{"formula": "ordered Mg0.75Hg0.25Te", "sg": "P-43m", "xc": "r2SCAN+rVV10", "calculated direct band gap [eV]": 1.55}
{"formula": "RbNa2NpI6", "sg": "R3", "xc": "hybrid DFT (HSE06)", "calculated direct band gap [eV]": 3.62}
{"formula": "sulvanite Cu3NbTe4", "sg": "P-43m", "xc": "hybrid DFT (HSE06)", "calculated direct band gap [eV]": 1.07, "calculated band gap with SOC [eV]": 0.28}
{"formula": "Sr5Sb4", "sg": "Cmce", "case": "no spin", "xc": "DFT (r2SCAN)", "calculated direct band gap [eV]": 0.74}